r2SCAN+D3(BJ) predicts that VHfSe₂Te₂ (P2/m) has a density of 6.980 g/cm^3, a mean nearest-neighbour (NN) spacing of 2.649 angstrom, a cell length a of 6.439 angstrom, a unit cell dimension b of 3.662 angstrom, a lattice parameter c of 6.489 angstrom and a β (conventional cell) of 92.44 deg. rMS-RPBEl predicts that Na2NiH4 (I4/mmm) has an average DOS within approximately ±0.2 eV of the Fermi level of 0.143 states/eV per atom.